Simulation summary

Formula; Symmetry; Case; Theory; Remark; Result
Ti3CrCo2; Cmmm; -; r2SCAN+SOC; -; "orbital moments (spins along c, Co) 0.042 μB; orbital moments (spins along b, Co) 0.041 μB"
Be₃Mn₄Si₃O₁₂S; P-43n, no. 218; -; AM05; in its own antiferromagnetic order; net moment 0.00 μB per atom
SrPb2Bi; P4/mmm; -; PET-MAD-S 1.6 (machine-learned potential); -; volume 31.9 Å³ per atom
ScAl₂CON; R-3m, no. 166; -; HSE06+SOC; -; "undoped Seebeck coefficient (600 K) -63 μV/K; undoped Seebeck coefficient (900 K) -13 μV/K"
Sc₄SeS₅; C2/m, no. 12; -; r2SCAN meta-GGA; -; "rms displacement at 298 K (Sc, a) 0.090 Å; rms displacement at 298 K (Sc, b) 0.083 Å; rms displacement at 298 K (Sc, c) 0.097 Å; rms displacement at 298 K (Se, a) 0.081 Å; rms displacement at 298 K (Se, b) 0.076 Å; rms displacement at 298 K (Se, c) 0.081 Å"
cesium sodium tin fluoride CsNaSnF₆; Pbcn, no. 60; -; r2SCAN meta-GGA; -; "energy above hull 0.0 meV/atom; cohesive energy 4.12 eV/atom; density 4.17 g/cm³; formation energy with spin-orbit coupling -2.977 eV/atom"
intermetallic RhPt₅Zn₄; P4/mmm, no. 123; -; r2SCAN meta-GGA; -; energy of formation -0.50 eV per atom
radium thallium tantalum oxide Ra₂TlTaO₆; Fm-3m, no. 225; -; HSE06 hybrid DFT; -; energy of formation -2.40 eV per atom
barium tungsten oxide Ba₂W₃O₁₀; C2/m, no. 12; -; r2SCAN+U shifted to the HSE06 gap; -; "refractive index at 589 nm (at 21° from a) 2.26; refractive index at 589 nm (at 27° from c) 2.45; refractive index at 589 nm (at 23° from b) 2.51"
CuAlGeTe₄; I-4, no. 82; -; r2SCAN+SOC; The undoped crystal's own electrons and holes change the coefficient by 10 μV/K or more up to 10¹⁸ per cm³ at 300 K, up to 10¹⁹ at 600 K and up to 10²⁰ at 900 K, and the second set's often at heavier doping and lower temperature too. Those values hang on the gap, and on giving electrons and holes the same relaxation time. r2SCAN usually makes a gap too narrow. HSE06 gives these bands a gap of 0.56 eV; "undoped Seebeck coefficient (300 K) 28 μV/K; undoped Seebeck coefficient (600 K) 10 μV/K; undoped Seebeck coefficient (900 K) 20 μV/K"
yttrium manganese indium bromide YMnInBr₆; P-31c, no. 163; -; r2SCAN+U+rVV10; -; "electron mass (in the ab plane) 2.1 m_e; electron mass (along c) 3.5 m_e"
La₂MgSiO₆; R-3, no. 148; -; r2SCAN meta-GGA; -; net moment 0.00 μB per atom
HfTi5C4; C2/m; -; r2SCAN meta-GGA; -; "shear modulus 115 GPa; Young's modulus 285 GPa; Poisson ratio 0.24; density 6.10 g/cm³; hydrostatic bulk modulus 179 GPa; universal anisotropy index 0.34"
lithium samarium dysprosium telluride Li₄Sm₃DyTe₈; R-3m, no. 166; -; HSE06 hybrid DFT; 4f levels left out; theoretical band gap with spin-orbit coupling 1.13 eV
intermetallic Sc₂Ag₄Zn₅; Fmmm, no. 69; -; r2SCAN meta-GGA; -; "interband ε2 (0.5 eV) 87; interband ε2 (0.75 eV) 53; interband ε2 (1 eV) 40; interband ε2 (1.25 eV) 28; interband ε2 (1.5 eV) 22; interband ε2 (2 eV) 14"
lithium molybdenum oxide LiMoO₂; R-3m, no. 166; -; r2SCAN+U; -; "magnetisation 0.00 T; lead of parallel spins over the best other order -229 meV per magnetic atom"
intermetallic Ta₂MoAu; P4/mmm, no. 123; -; r2SCAN meta-GGA; -; "shear modulus 72.2 GPa; Young's modulus 195 GPa; Poisson ratio 0.35; density 15.8 g/cm³; hydrostatic bulk modulus 221 GPa; universal anisotropy index 0.15"
delafossite YCuO₂; R-3m, no. 166; Mg atom occupying an Y lattice site (Mg_Y); r2SCAN with HSE06 band edges; further charges may be stable; "zero phonon line (electron capture at charge 0) 3.24 eV; relaxation energy (electron capture at charge 0) 0.58 eV; mean phonon energy (electron capture at charge 0) 55 meV; lower bound on the Huang Rhys factor (electron capture at charge 0) 10.6; classical barrier to nonradiative capture (electron capture at charge 0) 3.05 eV; emission peak if radiative (electron capture at charge 0) 2.66 eV"
intermetallic LaY₂Ni₄Zn₂; C2/m, no. 12; Sc atom occupying an Y lattice site (Sc_Y), 1 in 8; HSE06 hybrid DFT; -; density of states within about 0.4 eV of the Fermi level 0.488 states/eV per atom
intermetallic Ti₃Fe₂Pd; P4/mmm, no. 123; (110) face, 6.1 Å film; DFT (PBEsol); -; density of states within about 0.2 eV of the Fermi level 0.934 states/eV per atom
La2ScGaO6; P21/c; at 600 K; r2SCAN meta-GGA; -; "lattice thermal conductivity within one 100 nm grain (a) 2.2 W/(m K); lattice thermal conductivity within one 100 nm grain (b) 1.9 W/(m K); lattice thermal conductivity within one 100 nm grain (c) 2.1 W/(m K)"
KInSe2; I-42d; (211) surface; r2SCAN meta-GGA; -; surface energy 0.39 J/m²
intermetallic Y₂Pt₄GaAl₃; P-4m2, no. 115; -; r2SCAN meta-GGA; -; "elastic constant (C11) 155 GPa; elastic constant (C12) 138 GPa; elastic constant (C13) 127 GPa; elastic constant (C33) 183 GPa; elastic constant (C44) 55.3 GPa; elastic constant (C66) 40.7 GPa"
KMgAsTe₃; P2₁/m, no. 11; -; r2SCAN+rVV10; -; "field gradient Vzz (K) -0.70 ×10²¹ V/m²; field gradient's asymmetry (K) 0.73; quadrupole coupling size (K) 1.03 MHz; highest NQR line (K) 0.558 MHz; field gradient Vzz (Mg) -0.43 ×10²¹ V/m²; field gradient's asymmetry (Mg) 0.90"
tantalum niobium carbide TaNb₅C₄; C2/m, no. 12; -; r2SCAN meta-GGA; -; "states at Fermi level with spin-orbit coupling 0.29 per eV per atom; cohesive energy with spin-orbit coupling 7.59 eV/atom"
Ni(001) bonded to Zr-terminated CaZrO₃(010); -; -; r2SCAN+rVV10 with HSE06 band edges; -; electron barrier 2.44 eV
actinium beryllium zirconium nitride AcBeZrN₃; P2₁/m, no. 11; -; r2SCAN meta-GGA; -; distance to the next valence band 0.00 eV
strontium indium phosphide Sr₃In₂P₄; Pnnm, no. 58; antisite In on the Sr sublattice (In_Sr), site 2a at 0 0 0; HSE06 hybrid DFT; further charges may be stable; "transition level above valence band (+1/0) 0.96 eV; transition level below conduction band (+1/0) 0.37 eV; transition level above valence band (0/-1) 1.13 eV; transition level below conduction band (0/-1) 0.20 eV"
PdFeOTe; P4/nmm, no. 129; -; PBEsol+DMFT; -; "largest lasting moment of a d shell in the paramagnet 3.120 μB; largest instantaneous moment of a d shell 3.262 μB"
barium silver germanide Ba₄Ag₃Ge₂₀; Pm-3n, no. 223; -; r2SCAN+D3; -; energy of formation -0.30 eV per atom
a-Ta₂O₅; -; Br atom occupying an O site (Br_O), mean over sites; r2SCAN meta-GGA; "the same calculation in HSE06 failed its lab check; a learned potential made the glass"; "transition level above valence band (+1/0) 3.45 eV; transition level above valence band (0/-1) 3.58 eV; transition level above valence band (+1/-1) 3.51 eV"
intermetallic Ti₄Cu₂In₅; P2/m, no. 10; -; r2SCAN meta-GGA; -; resistivity times mean free path along worst axis 61.1 ×10⁻¹⁶ Ω m²